First-principles data

Task: estimate the r²SCAN result for IrAgPtNiAl4 [Amm2].
Answer: unit-cell volume 444.3 Å³ and number of atoms in the cell 32

Task: estimate the r²SCAN result for HgZnAs4 [C2, No. 5].
Answer: conventional cell volume (12 atoms) 290.0 Å³ and volume per atom 24.17 Å³